Computed values

Task: estimate the DFT (PBE) result for OsMnB₄ in P6̄m2, hexagonal.
Answer: net magnetization 0.00 μB per atom

Task: estimate the r2SCAN+rVV10 result for PtLaAs in P6̄m2, hexagonal.
Answer: net magnetization 0.00 μB per atom

Task: estimate the hybrid DFT (HSE06) result for TaCsF₆ in P6₃/mmc, hexagonal.
Answer: net magnetization 0.00 μB per atom

Q: What does r2SCAN+D4 give for AlBiTeO₆ in P312, trigonal?
A: The net magnetization is 0.00 μB per atom.

Q: What does DFT (r2SCAN) give for MoB₂P₄ in P6₃/mmc, hexagonal?
A: The net magnetization is 0.00 μB per atom.

Task: estimate the DFT (PBE) result for LiBeGe in F-43m.
Answer: net magnetization 0.00 μB per atom

Q: What does r2SCAN+rVV10 give for Bi₃YSe₃S₃ in C2/m, monoclinic?
A: The net magnetization is 0.00 μB per atom.

Q: What does DFT (LDA) give for TiH₃ in Pm3̄n, cubic?
A: The net magnetization is 0.00 μB per atom.

Task: estimate the r2SCAN+rVV10 result for InScSe₃ in R3m, rhombohedral.
Answer: net magnetization 0.00 μB per atom

Q: What does DFT (r2SCAN) give for K2LiNbO4 in Amm2?
A: The net magnetization is 0.00 μB per atom.

Task: estimate the DFT (r2SCAN) result for MoMnN₂ in P6₃/mmc, hexagonal.
Answer: net magnetization 0.00 μB per atom

Task: estimate the DFT (PBE) result for wurtzite AlN in P63mc.
Answer: net magnetization 0.00 μB per atom